Computed values

| compound | symmetry | theory | result |
|---|---|---|---|
| NbCoCuAl4 | P4/mmm | r2SCAN | unit cell volume 102.3 Å³; number of formula units Z 1; volume per atom 14.61 Å³ |
| Hf2Ti2VN5 | Imm2 | PBEsol | volume of the conventional unit cell 201.5 Å³; number of formula units Z 2 |
| Na2CaNpCl8 | P2/m | r2SCAN+rVV10 | unit-cell volume (Z = 1) 328.1 Å³; volume per atom 27.34 Å³ |
| Tl12PoS5 | C2/m | r2SCAN+rVV10 | volume of the unit cell (Z = 2) 1124 Å³ |
| Sc3GaAl4N8 | Cm | MACE-MPA-0+D3(BJ) (machine-learned potential) | volume of the unit cell 379.3 Å³; number of atoms in the cell 32; volume per atom 11.85 Å³ |
| InGa3Al2N6 | Cm | PET-OMAD-S+D3(BJ) (machine-learned potential) | conventional cell volume (Z = 2) 276.0 Å³ |
| LiTiRhGe | F-43m | PBEsol | unit cell volume (Z = 4) 214.1 Å³; volume per atom 13.38 Å³ |
| SbAsO3 | Pca21 | r2SCAN+rVV10 | cell volume V 320.2 Å³; number of atoms in the cell 20 |